Computed values

With r²SCAN, we obtain for the cobalt ruthenium palladium silicide CoRuPd2Si2 [P-4m2, no. 115] (remark: another spin order may be lower) a total magnetic moment per formula unit of 2.07 μB.
Calculations on the iron germanide Fe7Ge [I4/mmm, no. 139] with r²SCAN yield a net moment of 18.59 μB per formula unit.
Calculations on the lanthanum nickel selenide La2Ni2Se5 [P42/m, no. 84] with r2SCAN+rVV10 yield a magnetic moment of 0.00 μB/formula unit.
Calculations on RuFeP2 [Pmc21] with HSE06 (remark: other calculations of this phase find no net moment) yield a magnetic moment of 0.92 μB/formula unit.
Calculations on the Pt-Pb compound Pt8Pb [R-3m, no. 166] with r²SCAN yield a net magnetic moment of 0.00 μB per formula unit.
Calculations on the Y-Fe-Ir compound Y3Fe2Ir4 [P-1, no. 2] with r²SCAN yield a net moment per formula unit of 0.16 μB.
Calculations on the zirconium ruthenium silicide Zr2Ru5Si3 [R-3m, no. 166] with r²SCAN yield a total spin moment of 0.00 μB per formula unit.
Calculations on Zr5Cr [P4/mmm] with AM05 (remark: other calculations of this phase find no net moment) yield a net moment of 2.15 μB per formula unit.
With r²SCAN, we obtain for Th2Tc2FeCoSi4 [Ibam, no. 72] a magnetic moment per formula unit of 0.00 μB.
Calculations on NbTeBr3 [P-1, no. 2] with r2SCAN+rVV10 yield a net magnetic moment per formula unit of 0.00 μB.
Calculations on Y2Co4SiGeAs2 [Amm2] with r2SCAN+rVV10 (remark: another spin order may be lower) yield a magnetic moment of 2.98 μB/formula unit.
With HSEsol, we obtain for the hafnium vanadium telluride HfVTe4 [P2/m, no. 10] a net moment of 1.60 μB per formula unit.
Calculations on ErFe4Ge2 [Pnnm] with r²SCAN (remark: 4f moments left out) yield a magnetic moment of 9.71 μB per formula unit.
With rev-vdW-DF2, we obtain for VPtS2Te2 [P2/m, no. 10] (remark: another spin order may be lower) a net moment of 1.49 μB per formula unit.
With HISS, we obtain for the Pd-Ni-Pt compound Pd4NiPt4 [I4/mmm, no. 139] a magnetic moment of 5.13 μB per formula unit.
With AM05, we obtain for B2 HfCo a net moment of 0.00 μB per formula unit.